Computed values

At the HSE06 level, Rb2CuAuO4 in Amm2, #38 shows a mean interatomic distance between gold and its 4 nearest neighbouring atoms of 1.986 angstrom.